Calculated properties

When LuO₁₂Sb₅Te (space group P1, #1) is calculated with rev-vdW-DF2, the unit cell volume is 276.7 Å³, the number of atoms in the cell is 19 and the volume per atom is 14.56 Å³.
We ran r²SCAN on BeCMn₆Nb₆Si₄ (space group P-62m, #189) and found that its unit cell volume (Z = 1) is 241.9 Å³.
When BaSrZr2O6 (space group Amm2) is calculated with SevenNet-0 (machine-learned potential), the cell volume is 302.5 Å³ and the number of formula units Z is 2.
We ran r²SCAN on Cu₄Si₃Y (space group P4/mmm, #123) and found that its volume of the conventional unit cell is 119.0 Å³ and its number of atoms in the cell is 8.
When ordered Au₃Ga₀.₅Al₀.₅F₆ (space group R-3m, #166) is calculated with PET-MAD-S 1.6 (machine-learned potential), the unit cell volume (hexagonal axes) is 839.6 Å³ and the number of atoms in the cell is 60.
We ran GGA-PBE on O₃P₂Y₄ (space group P-6m2, #187) and found that its volume of the conventional unit cell is 165.7 Å³ and its number of formula units Z is 1.
When MnO₆PbW (space group P312, #149) is calculated with r²SCAN, the unit cell volume is 120.5 Å³, the number of formula units Z is 1 and the volume per atom is 13.39 Å³.
We ran GGA-PBEsol on Bi₁₆O₄₈Sr₇Ti (space group P-31m, #162) and found that its unit cell volume is 1110 Å³ and its number of formula units Z is 1.
We ran PET-MAD-S 1.6 (machine-learned potential) on AuCuSn₂ (space group Imm2, #44) and found that its cell volume V is 333.6 Å³, its number of atoms in the cell is 16 and its volume per atom is 20.85 Å³.
We ran PET-OMat-S (machine-learned potential) on Ca₅Cd (space group P4/mmm, #123) and found that its volume of the conventional unit cell (Z = 1) is 226.4 Å³.
We ran r2SCAN+rVV10 on NiAs-type MgPo (space group P63/mmc) and found that its unit-cell volume is 113.8 Å³ and its number of formula units Z is 2.
We ran SevenNet-l3i5 (machine-learned potential) on PtCu4 (space group R-3m) and found that its unit cell volume (hexagonal axes) is 194.4 Å³, its number of atoms in the cell is 15 and its volume per atom is 12.96 Å³.
When IrPtSn4 (space group P4/mmm) is calculated with PET-MAD-S 1.6 (machine-learned potential), the volume of the conventional unit cell is 132.0 Å³, the number of atoms in the cell is 6 and the volume per atom is 22.00 Å³.
We ran r²SCAN on Cd₃Mg₂Te₅ (space group I-4m2, #119) and found that its conventional cell volume is 692.5 Å³ and its number of formula units Z is 2.
When Ca₆FNSiSn (space group F-43m, #216) is calculated with PET-MAD-S 1.6 (machine-learned potential), the unit-cell volume (40 atoms) is 903.3 Å³ and the volume per atom is 22.58 Å³.
When AlAsB₃P₃ (space group Pmm2, #25) is calculated with GFN1-xTB (tight binding), the volume of the conventional unit cell (8 atoms) is 114.3 Å³.
We ran r²SCAN on GaLiN₄Si₂ (space group Pc, #7) and found that its conventional cell volume (16 atoms) is 158.6 Å³.
When VOCl (space group Pmmn) is calculated with r²SCAN, the unit cell volume (Z = 2) is 101.9 Å³.
When Ga2PAs (space group Cm) is calculated with GFN1-xTB (tight binding), the unit cell volume (24 atoms) is 556.1 Å³ and the volume per atom is 23.17 Å³.
When Cr₁₂Pd₃Rh (space group Fm-3, #202) is calculated with PET-OMat-S (machine-learned potential), the unit cell volume is 803.9 Å³ and the number of formula units Z is 4.
We ran HSE on Mg₄O₁₆TeW₃ (space group C2, #5) and found that its unit cell volume is 525.6 Å³ and its number of atoms in the cell is 48.
We ran PBEsol+D3 on ClHNa₂ (space group P4/mmm, #123) and found that its volume of the unit cell is 76.15 Å³ and its number of atoms in the cell is 4.
We ran r²SCAN on BCdCl₂O₃RbZn (space group R3, #146) and found that its conventional cell volume (hexagonal axes, 27 atoms) is 634.9 Å³ and its volume per atom is 23.51 Å³.
We ran GGA-PBEsol on Ba2Sr3Pt (space group Immm) and found that its unit cell volume is 566.9 Å³ and its number of formula units Z is 2.
When Ag₂GaInSe₂Te₂ (space group P1, #1) is calculated with r²SCAN, the volume of the conventional unit cell is 234.4 Å³ and the number of formula units Z is 1.
We ran MACE-MPA-0 (machine-learned potential) on HfSn (space group P2₁3, #198) and found that its cell volume is 181.3 Å³, its number of atoms in the cell is 8 and its volume per atom is 22.66 Å³.
We ran r²SCAN on CuNiSc₃Si (space group C2, #5) and found that its unit cell volume is 420.2 Å³ and its number of formula units Z is 4.
When K3PtH5 (space group P4/mbm) is calculated with r²SCAN, the conventional cell volume (18 atoms) is 309.4 Å³.
When fluorite-type LuH2 (space group Fm-3m) is calculated with optB88-vdW, the unit cell volume is 124.2 Å³ and the number of atoms in the cell is 12.
We ran PBE+D3(BJ) on ClF₃Na₄ (space group Pm-3m, #221) and found that its cell volume is 121.8 Å³ and its number of formula units Z is 1.
When Ag₂KS₄V (space group I-42m, #121) is calculated with r²SCAN, the unit cell volume (16 atoms) is 375.2 Å³.
We ran EAM (force field) on Fe3CoPt2 (space group P3m1) and found that its unit-cell volume is 75.29 Å³ and its number of formula units Z is 1.